CsRbAgCl7 (I-4m2)
functional: PET-MAD-S 1.6+D3(BJ) (machine-learned potential)
VRH shear modulus G: 6.88 GPa
aggregate Young's modulus Y (VRH): 18.07 GPa
highest Γ-point phonon frequency of the simulation cell: 379.7 1/cm
Poisson's ratio (Voigt–Reuss–Hill average): 0.312

cubic perovskite AgNiF3
functional: HSE06
calculated energy gap: 3.62 eV

HfVAl (Imma)
functional: r2SCAN
ρλ along the worst axis: 37.4 ×10⁻¹⁶ Ω m²

HfTiAl6 (P4/mmm)
functional: r2SCAN
calculated fundamental gap including spin–orbit effects: 0.00 eV

TiRhPt4 (C2/m)
functional: r2SCAN
g(EF): 0.78 per eV per atom

Ti4Nb3Al (P4/mmm)
functional: r2SCAN
volume-normalised absorption cross-section of a small spherical particle in water over 400–700 nm: 15 μm²/μm³
volume-normalised absorption cross-section of a small spherical particle in water over 700–1350 nm: 3.5 μm²/μm³

HgAsP (P1)
functional: r2SCAN
stiffness coefficient c24: -5.0 GPa
stiffness coefficient c25: -1.4 GPa
stiffness coefficient c26: -8.9 GPa
stiffness coefficient c34: -7.6 GPa
stiffness coefficient c35: -11.8 GPa
stiffness coefficient c36: 7.2 GPa

TaIrCu4 (F-43m)
functional: r2SCAN
average DOS within approximately ±0.2 eV of the Fermi level: 0.208 states/eV per atom

cubic Cs2AgFeCl6, (110) surface, film thickness 10.7 Å
functional: AM05
remark: not the ground state
maximum local spin moment: 3.856 Bohr magnetons

Sc5NbC4 (C2/m)
functional: r2SCAN
ρλ along the worst axis: 70.3 ×10⁻¹⁶ Ω m²

B3N2Sb (P3m1)
functional: r2SCAN
remark: without LO-TO splitting
maximum zone-center phonon frequency (no LO-TO splitting): 1056 1/cm

MnTiO3(01-12)/AlInN2(100) [wurtzite (11-20)] stack
functional: r2SCAN+rVV10
work of interfacial separation: 2.98 J/m²
closest atomic contact across the interface: 1.77 angstrom
dipole potential step across the interface: -0.79 eV